Computed values

formula & space group & case & theory & remark & result \\
\hline
monoclinic yttrium niobate & - & holes & r²SCAN+SOC & - & highest power factor over relaxation time (with a coefficient of at least 100 microvolt per K, 300 K) 9.8 ×10¹⁰ W/(m K² s) \\
CrSn₂ & Fddd & - & r²SCAN & - & absorption of a small sphere in water (400 to 700 nm) 11 μm²/μm³; absorption of a small sphere in water (700 to 1350 nm) 3.5 μm²/μm³ \\
Cs₂RbSn₂Br₇ & I4/mmm & - & r²SCAN+rVV10 & - & energy above hull 34 meV/atom; cohesive energy 3.07 eV/atom; density 3.95 g/cm³; formation energy with spin-orbit coupling -1.426 eV/atom \\
BaSrO₂ & R3̄m & N at the O position & HSE06 & further charges may be stable & transition level above valence band (0/-1) 2.45 eV; transition level below conduction band (0/-1) 1.55 eV \\
Al₀.₆₃₃Mn₀.₃₆₇Sb & F4̄3m & random solid solution & r²SCAN+rVV10 & - & mean nearest neighbour distances (Al–Sb) 2.67 Å; mean nearest neighbour distances (Mn–Sb) 2.68 Å \\
Na₂SeF₆ & P3̄1m & - & r²SCAN & - & energy above hull 51 meV/atom; cohesive energy 3.40 eV/atom; density 3.31 g/cm³ \\
AlAs(110) (F4̄3m)/GaAs(110) (F4̄3m) & - & - & r²SCAN+rVV10 & - & work of separation 1.84 J/m²; shortest distance across 2.45 Å; interface dipole -0.10 eV \\
ZnB₂O₄ (zinc metaborate) & C2/c & calculated at 600 K & r²SCAN & - & median free path (heat carriers) 2.3 nm; median speed (heat carriers) 3.5 km/s; median lifetime (heat carriers) 0.76 ps \\
Zr2SnC MAX phase & P63/mmc & - & r²SCAN & - & field gradient Vzz (Zr) 3.60 ×10²¹ V/m²; field gradient's asymmetry (Zr) 0.00; quadrupole coupling size (Zr) 15.3 MHz; highest NQR line (Zr) 4.59 MHz; field gradient Vzz (Sn) -31.2 ×10²¹ V/m²; field gradient's asymmetry (Sn) 0.00 \\
wurtzite aluminum nitride & - & Be–C defect pair (Be_{Al}–C_{N}) & HSE06 & Be_Al–C_N(+4) may not be converged; C_N(+4) may not be converged & binding energy (positive if they attract) (Be_Al(0) + C_N(+4) → Be_Al–C_N(+4)) 3.84 eV \\
amorphous 25.2Al₂O₃·7.3Nb₂O₅·67.5TeO₂ & - & - & r²SCAN+rVV10 & a learned potential made the glass; this method failed its lab check; its conductivities tend to be low & Allen-Feldman thermal conductivity (600 K) 0.737 W/(m K) \\
AlSn₃C₃N & Pm & - & HSE06 & - & lattice constant a 5.629 Å; lattice constant b 3.467 Å; lattice constant c 5.985 Å; density 6.158 g/cm³; mean distance to the nearest neighbour 2.079 Å; β of the conventional cell 90.35 ° \\
Hf3Si & - & (111) film, about 7 Å thick & LDA & - & density of states within about 0.2 eV of the Fermi level 1.219 states/eV per atom \\
Rb₂PbW₃O₁₂ & R3̄m & - & HSE06 & - & calculated band gap 3.83 eV \\
Y₅ScZn₆ & Cmmm & - & r²SCAN & - & calculated band gap 0.00 eV \\
InTcI₆ & C2/m & - & r²SCAN+rVV10 shifted to the HSE06 gap & - & calculated onset above band gap 0.12 eV; onset of direct absorption at 10 per μm 1.93 eV; direct absorption at 589 nm 14 per μm; efficiency of an ideal solar cell 0.5 μm thick by direct absorption 27.8 % \\